Calculated properties

Formula	Symmetry	Case	Theory	Intraband plasma frequency [eV]
Au1 Li1 Sb1	F-43m	wavelength: 633, thickness: 10	PBEsol, from the optical spectrum	6.28
Lu2 Ni1 Sn6	Cmmm	-	r²SCAN, from the optical spectrum	4.78